Computed values

Within PBE, phenacite-type Ge3N4 is found to have a unit-cell volume of 180.1 Å³ and a number of formula units Z of 2. BeZn2Se2Te (space group P3m1) was studied in r²SCAN, where its unit-cell volume (6 atoms) equals 136.1 Å³. Ta2Nb2C3 (space group R-3m, No. 166) was studied in r²SCAN, where its unit-cell volume (hexagonal axes, 21 atoms) equals 260.5 Å³. MoTaAlC (space group P-6m2, No. 187) was studied in PBEsol, where its unit-cell volume equals 109.0 Å³ and its number of formula units Z equals 2. ZrSnSe4 (space group P-3m1, No. 164) was studied in LDA, where its unit-cell volume equals 144.3 Å³ and its number of atoms in the cell equals 6. La3NiSn (space group P6_3/mmc, No. 194) was studied in r²SCAN, where its unit-cell volume (10 atoms) equals 285.9 Å³. Within PBEsol, SnPb4Si3 (space group Amm2, No. 38) is found to have a unit-cell volume of 498.5 Å³ and a number of atoms in the cell of 16. Within r²SCAN, La2PtCu3 (space group Pmm2, No. 25) is found to have a unit-cell volume of 126.9 Å³ and a number of formula units Z of 1.